compound & space group & theory & result \\
\hline
Al$_4$P$_2$AsSb & Pmm2, orthorhombic & r2SCAN meta-GGA & conventional cell volume (8 atoms) 184.8 Å³ \\
AgZr$_2$ & I4/mmm, tetragonal & GGA-PBE & conventional cell volume (6 atoms) 128.9 Å³ \\